According to r²SCAN+rVV10, europium indium arsenide (EuIn2As2) (space group P6_3/mmc) has an abs(CQ) for In of 189 MHz, a highest nuclear quadrupole resonance frequency of indium of 31.5 MHz, a zz component of the As electric-field-gradient tensor in its principal axis system of -6.54 ×10²¹ V/m², an EFG asymmetry parameter η at the As site of 0.00, an abs(CQ) for As of 49.2 MHz and a highest nuclear quadrupole resonance frequency of arsenic of 24.6 MHz.

According to DFT-r2SCAN, intermetallic ZrCuZn (space group Immm) has an abs(CQ) for Cu of 24.4 MHz, a highest nuclear quadrupole resonance frequency of copper of 12.2 MHz, a zz component of the Zn electric-field-gradient tensor in its principal axis system of 5.91 ×10²¹ V/m², an EFG asymmetry parameter η at the Zn site of 0.15, an abs(CQ) for Zn of 17.4 MHz and a highest nuclear quadrupole resonance frequency of zinc of 5.20 MHz.